{"formula": "Ga2ScMg", "sg": "P4/mmm, no. 123", "xc": "HISS", "remark": "doubtful", "mean Fermi velocity [10⁵ m/s]": 10.19}
{"formula": "Y2RuNi", "sg": "P4/mmm", "xc": "HSE", "remark": "doubtful", "mean Fermi velocity [10⁵ m/s]": 5.403}
{"formula": "BeZn2", "sg": "I4/mmm", "xc": "GGA-PBEsol", "remark": "doubtful", "mean Fermi velocity [10⁵ m/s]": 10.78}
{"formula": "CuNiSr2", "sg": "R3m, no. 160", "xc": "GGA-PBEsol", "remark": "doubtful", "mean Fermi velocity [10⁵ m/s]": 3.721, "Drude plasma energy (along c) [eV]": 3.771, "resistivity times mean free path, ρλ (along c) [10⁻¹⁶ Ω m²]": 18.67}